Computed values

- ferroelectric LiNbO3 (R3c): PBE0 calculated direct band gap 5.95 eV; vs experiment: smallest direct gap 4.0 eV (single crystal, 298 K, direct transition)
- Sr4Ga8Ge15 (R3): HSE06 calculated direct band gap 0.83 eV
- monoclinic ThAg$_{2}$Br$_{8}$ (C2/m, monoclinic): HSE06 calculated direct band gap 2.72 eV, bandgap calculated with spin–orbit coupling (SOC) 2.69 eV, calculated smallest direct gap including spin–orbit coupling (SOC) 2.69 eV
- monoclinic MnCoP$_{4}$O$_{12}$ (C2/c, monoclinic): HSE06 calculated direct band gap 4.82 eV
- h-InMnO$_{3}$ (P6$_{3}$cm, hexagonal): HSE06 calculated direct band gap 2.47 eV
- K2CrO4 (Pnma): r2SCAN calculated direct band gap 3.30 eV
- C4H8AgFN8 (P-1, triclinic): r²SCAN+rVV10 calculated direct band gap 4.18 eV
- monoclinic AlCaSiO$_{4}$F (C2/c, monoclinic): HSE06 calculated direct band gap 7.28 eV
- cubic AmAgFr$_{2}$Cl$_{6}$ (Fm-3m, cubic): HSE06 calculated direct band gap 2.45 eV
- K2NbO3F (I4mm): HSE06 calculated direct band gap 3.97 eV, bandgap calculated with spin–orbit coupling (SOC) 3.06 eV
- monoclinic MnKCl$_{4}$ (C2/c, monoclinic): HSE06 calculated direct band gap 2.40 eV
- trigonal TlLiSiF$_{6}$ (P312, trigonal): HSE06 calculated direct band gap 6.53 eV, bandgap calculated with spin–orbit coupling (SOC) 6.07 eV, calculated smallest direct gap including spin–orbit coupling (SOC) 6.28 eV